ilmenite-type ZnSnO3 | WC | lowest Γ-point phonon frequency excluding acoustic modes (imaginary reported as negative): 127.8 cm-1